First-principles data

- tetragonal Sc2MnPt3Si4 (space group P-4m2): r2SCAN meta-GGA K0 154 GPa
- Ca2PtZn6 (space group P-3m1): r2SCAN meta-GGA K0 75 GPa
- Cd4Hg2S3TeSe2 (space group Cm): PET-OMAD-S (machine-learned potential) K0 52 GPa
- CoAsTe (space group P213): GGA-PBEsol K0 128 GPa
- orthorhombic MoNi2B4 (space group Immm): r2SCAN meta-GGA K0 294 GPa
- cubic Sr2UZnO6 (space group Fm-3m): SevenNet-l3i5 (machine-learned potential) K0 113 GPa
- orthorhombic TaPt (space group Cmcm): GGA-PBEsol K0 258 GPa
- Cu2AuF8 (space group P-1): r2SCAN+rVV10 K0 42 GPa
- hexagonal Mg6CuGa2 (space group P-62m): HISS K0 51 GPa
- orthorhombic Na4Cr2O8·3H2O (space group Fdd2): r2SCAN meta-GGA K0 35 GPa
- LiAlSnSe4 (space group I-4): r2SCAN+rVV10 K0 29 GPa
- Sr4IrGa3 (space group Pmm2): r2SCAN meta-GGA K0 37 GPa
- cubic Zr7MnCo12CuSn7 (space group F-43m): GGA-PBEsol K0 159 GPa
- Ba2SrSn6 (space group P-31m): r2SCAN meta-GGA K0 37 GPa
- cubic PdBe2 (space group Fd-3m): GGA-PBEsol K0 175 GPa
- hexagonal LaPd2Ga (space group P6_3/mmc): MACE-MPA-0 (machine-learned potential) K0 73 GPa